Within DFT-HSE06, a Ga dopant on a Zr site next to a Hf dopant on a Zr site in monoclinic zirconia [P21/c, No. 14] (remark: the host may rearrange around Ga_Zr–Hf_Zr(+1); the host may rearrange around Ga_Zr–Hf_Zr(+2)) is found to have a (+2/+1) defect level above the top of the valence band of 0.26 eV and a (+2/+1) defect level below the bottom of the conduction band of 4.95 eV.
Within r²SCAN with HSE06 band edges, a S dopant on an O site in Li4UO5 [I4/m, No. 87] (Wyckoff site 8h, x = 0.09, y = 0.71, z = 0) is found to have a (+3/+2) defect level above the top of the valence band of 0.34 eV, a (+3/+2) defect level below the bottom of the conduction band of 3.69 eV, a (+2/+1) defect level above the top of the valence band of 0.71 eV, a (+2/+1) defect level below the bottom of the conduction band of 3.32 eV, a (+1/0) defect level above the top of the valence band of 1.00 eV and a (+1/0) defect level below the bottom of the conduction band of 3.04 eV.
Within DFT-HSE06, a N dopant on an O site in BaTeO3 (barium tellurite) [P21/m, No. 11] (2e Wyckoff site, (x, y, z) = (0.85, 0.25, 0.89)) (remark: further charges may be stable) is found to have a (+3/+1) defect level above the top of the valence band of 1.28 eV, a (+3/+1) defect level below the bottom of the conduction band of 2.61 eV, a (+1/-1) defect level above the top of the valence band of 1.86 eV and a (+1/-1) defect level below the bottom of the conduction band of 2.04 eV.
As vacancy in CaMg(AsO4)F [C2/c] was studied in DFT-HSE06, where its (+2/+1) defect level above the top of the valence band equals 1.77 eV, its (+2/+1) defect level below the bottom of the conduction band equals 4.55 eV, its (+1/0) defect level above the top of the valence band equals 3.34 eV, its (+1/0) defect level below the bottom of the conduction band equals 2.98 eV, its (0/-1) defect level above the top of the valence band equals 3.50 eV and its (0/-1) defect level below the bottom of the conduction band equals 2.81 eV.
A N dopant on a Ge site in antifluorite dicalcium germanide was studied in DFT-HSE06, where its (+1/0) defect level above the top of the valence band equals 1.01 eV and its (+1/0) defect level below the bottom of the conduction band equals 0.02 eV.
Within r²SCAN+rVV10 with HSE06 band edges, a F dopant on a Te site in defect chalcopyrite CdAl2Te4 [I-4, No. 82] is found to have a (+1/-1) defect level above the top of the valence band of 1.43 eV and a (+1/-1) defect level below the bottom of the conduction band of 1.14 eV.
Within DFT-HSE06, a Be dopant on a B site in Li6Ho(BO3)3 [P21/c, No. 14] (4e Wyckoff site, (x, y, z) = (0.41, 0.64, 0.34)) (remark: 4f levels left out) is found to have a (+1/0) defect level above the top of the valence band of 0.81 eV, a (+1/0) defect level below the bottom of the conduction band of 5.78 eV, a (0/-1) defect level above the top of the valence band of 1.06 eV and a (0/-1) defect level below the bottom of the conduction band of 5.52 eV.
A Cl interstitial defect in a-O60Y40 (site-averaged) was studied in DFT-HSE06 (remark: this method failed its lab check; a learned potential made the glass), where its (+1/-1) defect level above the top of the valence band equals 1.40 eV and its (+1/-1) defect level below the bottom of the conduction band equals 3.80 eV.
Within DFT-HSE06, a Pt dopant on a Hf site in a-O66.67Hf33.33 (site-averaged) (remark: this method failed its lab check; a learned potential made the glass) is found to have a (-2/-3) defect level above the top of the valence band of 4.05 eV, a (-2/-3) defect level below the bottom of the conduction band of 1.56 eV, a (-3/-4) defect level above the top of the valence band of 3.51 eV, a (-3/-4) defect level below the bottom of the conduction band of 2.11 eV, a (0/-2) defect level above the top of the valence band of 2.45 eV and a (0/-2) defect level below the bottom of the conduction band of 3.16 eV.
A Si dopant on an Al site in α-cuprous aluminum tetrachloride was studied in r²SCAN with HSE06 band edges, where its (+1/-1) defect level above the top of the valence band equals 2.15 eV and its (+1/-1) defect level below the bottom of the conduction band equals 2.34 eV.
A F dopant on a Te site in ZnBe3Te4 [P-43m, No. 215] was studied in r²SCAN with HSE06 band edges, where its (+1/-1) defect level above the top of the valence band equals 1.37 eV and its (+1/-1) defect level below the bottom of the conduction band equals 1.35 eV.
A Li dopant on a Ga site next to a Mg dopant on a Ga site in wurtzite gallium nitride was studied in DFT-r2SCAN, where its (-1/-2) defect level above the top of the valence band equals 0.58 eV and its (-2/-3) defect level above the top of the valence band equals 1.46 eV.
Li on Sr's site in Sr2ZnN2 [I4/mmm] was studied in r²SCAN with HSE06 band edges, where its (0/-1) defect level above the top of the valence band equals 0.06 eV and its (0/-1) defect level below the bottom of the conduction band equals 1.61 eV.
Within r²SCAN with HSE06 band edges, a Co vacancy in CoAsS (cobalt sulfarsenide) [Pmn21, No. 31] (remark: further charges may be stable) is found to have a (-1/-2) defect level above the top of the valence band of 0.41 eV and a (-1/-2) defect level below the bottom of the conduction band of 0.41 eV.
A Si vacancy next to a H interstitial defect in beta-silicon carbide was studied in DFT-HSE06 (remark: v_Si–H_i(+1) can rearrange into a lower defect; v_Si–H_i can rearrange into a lower defect), where its (+1/0) defect level above the top of the valence band equals 0.03 eV and its (+1/0) defect level below the bottom of the conduction band equals 2.19 eV.
A P dopant on a Si site next to a Si vacancy in zircon-type ZrSiO4 was studied in PBE0 (remark: P_Si–v_Si(+1) can rearrange into a lower defect; the host may rearrange around P_Si–v_Si(+1); P_Si–v_Si can rearrange into a lower defect), where its (+1/0) defect level above the top of the valence band equals 2.30 eV.
A S dopant on a P site in LaSiP3 [P21/c, No. 14] (4e Wyckoff site, (x, y, z) = (0.32, 0.71, 0.74)) was studied in r²SCAN with HSE06 band edges, where its (+1/0) defect level above the top of the valence band equals 1.25 eV and its (+1/0) defect level below the bottom of the conduction band equals 0.02 eV.
A Co dopant on a Ta site in AlTaO4 (aluminum tantalate) [C2/m, No. 12] was studied in r²SCAN with HSE06 band edges, where its (-1/-2) defect level above the top of the valence band equals 2.93 eV, its (-1/-2) defect level below the bottom of the conduction band equals 2.81 eV, its (-2/-3) defect level above the top of the valence band equals 5.16 eV and its (-2/-3) defect level below the bottom of the conduction band equals 0.58 eV.
An Al dopant on a Mg site in SrMg2S3 [P-3m1, No. 164] was studied in DFT-HSE06 (remark: further charges may be stable), where its (+1/0) defect level above the top of the valence band equals 3.20 eV, its (+1/0) defect level below the bottom of the conduction band equals 0.33 eV, its (0/-1) defect level above the top of the valence band equals 3.27 eV and its (0/-1) defect level below the bottom of the conduction band equals 0.27 eV.
A Te dopant on an As site in skutterudite iridium triarsenide was studied in r²SCAN with HSE06 band edges (remark: further charges may be stable), where its (+1/-1) defect level above the top of the valence band equals 0.25 eV and its (+1/-1) defect level below the bottom of the conduction band equals 0.50 eV.
Within DFT-HSE06, a Nd dopant on a Ca site in Ba2CaF6 [Immm, No. 71] (remark: 4f levels left out) is found to have a (+1/0) defect level above the top of the valence band of 7.85 eV and a (+1/0) defect level below the bottom of the conduction band of 0.81 eV.
A Nb-on-Mg antisite defect in columbite magnesium niobate was studied in DD-RSH-CAM, where its (+3/+2) defect level above the top of the valence band equals 4.02 eV, its (+3/+2) defect level below the bottom of the conduction band equals 2.51 eV, its (+2/+1) defect level above the top of the valence band equals 4.61 eV, its (+2/+1) defect level below the bottom of the conduction band equals 1.92 eV, its (+1/0) defect level above the top of the valence band equals 4.96 eV and its (+1/0) defect level below the bottom of the conduction band equals 1.57 eV.
Within DFT-r2SCAN, a Be dopant on an Al site next to a Ca dopant on an Al site in w-aluminum nitride is found to have a (0/-1) defect level above the top of the valence band of 0.44 eV and a (-1/-2) defect level above the top of the valence band of 1.62 eV.
A H interstitial defect in AgInTe2 (silver indium telluride) [I-42d, No. 122] was studied in r²SCAN+rVV10 with HSE06 band edges, where its (+1/-1) defect level above the top of the valence band equals 0.75 eV and its (+1/-1) defect level below the bottom of the conduction band equals 0.24 eV.
Within DD-RSH-CAM, a Zr interstitial in BaZrO3 (barium zirconate) [R-3c, No. 167] is found to have a (0/-1) defect level above the top of the valence band of 5.17 eV, a (0/-1) defect level below the bottom of the conduction band of 0.66 eV, a (-1/-2) defect level above the top of the valence band of 5.60 eV and a (-1/-2) defect level below the bottom of the conduction band of 0.23 eV.
Within DD-RSH-CAM, a Se vacancy in La2CuGaSe5 [Cmc21, No. 36] (4a position with (x, y, z) = (0, 0.31, 0.34)) is found to have a (+2/0) defect level above the top of the valence band of 1.10 eV and a (+2/0) defect level below the bottom of the conduction band of 0.50 eV.
Within DFT-HSE06, a Ho-on-Cd antisite defect in CsHoCdTe3 [Cmcm, No. 63] (remark: further charges may be stable; 4f levels left out) is found to have a (+1/0) defect level above the top of the valence band of 1.87 eV and a (+1/0) defect level below the bottom of the conduction band of 0.32 eV.
Within DD-RSH-CAM, interstitial Li in AgPO3 [P21/c] (remark: further charges may be stable) is found to have a (+1/0) defect level above the top of the valence band of 5.44 eV and a (+1/0) defect level below the bottom of the conduction band of 0.55 eV.
A Li dopant on a Zn site in Mg2ZnP2 [P3m1, No. 156] was studied in DFT-HSE06, where its (0/-1) defect level above the top of the valence band equals 0.00 eV and its (0/-1) defect level below the bottom of the conduction band equals 1.65 eV.
Within r²SCAN+rVV10 with HSE06 band edges, a Sn dopant on a Bi site in BiSb3Se6 [P21/m, No. 11] is found to have a (0/-1) defect level above the top of the valence band of 0.00 eV and a (0/-1) defect level below the bottom of the conduction band of 0.83 eV.
Within r²SCAN with HSE06 band edges, interstitial H in Ag2Al2SeS3 [C2] is found to have a (+1/-1) defect level above the top of the valence band of 1.81 eV and a (+1/-1) defect level below the bottom of the conduction band of 1.11 eV.
Within DFT-HSE06, a Br dopant on a Se site in In2TeSe4 [I4/m, No. 87] is found to have a (+1/-1) defect level above the top of the valence band of 1.48 eV and a (+1/-1) defect level below the bottom of the conduction band of 0.57 eV.